- BiS2 in C2/m: r²SCAN+rVV10 mh* along b 0.50 m_0, mh* (7° from a*) 1.1 m_0, hole effective mass mh* at 7° from [001] 3.6 m_0
- RbMnNpS4 in P2_1/m, 237Np Mössbauer spectrum: r²SCAN+rVV10 chemical isomer shift of neptunium with respect to NpAl2 7 mm/s
- BaTaVO6 in P3: DFT-r2SCAN spontaneous polarization Ps 4.5 μC/cm², upper-bound estimate of the polarization reversal barrier Eb 17.9 meV/atom, upper bound on the polar well depth 17.9 meV/atom, upper bound on the ideal switching field 67.1 MV/cm, excess energy of the non-polar reference phase over the polar crystal 17.9 meV/atom
- K2ThF7 in C2/c: DFT-r2SCAN total magnetic moment per atom 0.1 μ_B/atom
- W2SeS3 in P-6m2: r²SCAN+rVV10 electron effective mass m* 0.47 m_0
- Cu2MgSnTe4 in I-42m, (1 1 0)-oriented surface, outermost layer Cu2Te2, subsurface MgSnTe2, from the bulk band edges: DFT-HSE06 surface electron affinity 4.8 eV
- Ce5Am2O13 in R3m: DFT-r2SCAN (remark: Three compounds that might be among its lowest competing phases, Ce3AmO6 (structure by analogy, space group P1, with 40 atoms in its primitive cell), Ce5Am3O12 (structure by analogy, space group I2_12_12_1, with 40 atoms in its primitive cell) and Ce5Am11O24 (structure by analogy, space group P1, with 40 atoms in its primitive cell), went uncalculated, so the energy above the hull may be too low) distance to the convex hull 13 meV/atom
- AlSeCl7 in P1: r²SCAN+rVV10 shear modulus G 7.7 GPa, Young modulus 19.3 GPa, Poisson's coefficient ν 0.25, density 2.47 g/cc, bulk modulus (K) 12.7 GPa, elastic anisotropy index Aᵁ 0.11
- TiFe6Sn6 in P6/mmm: DFT-r2SCAN density of states at the Fermi level 0.20 per eV per atom
- YNiGaAl3 in Cmcm: DFT-r2SCAN ρλ product along the least favorable axis 34.1 ×10⁻¹⁶ Ω m²
- CsISO2 in Cm: DFT-PBEsol static relative permittivity 7
- cubic La2O3 in Ia-3: r²SCAN+rVV10 formation energy -3.7 eV/atom; vs experiment: La2O3 (hexagonal, P-3m1): formation enthalpy -428.6 kcal/mol (298 K)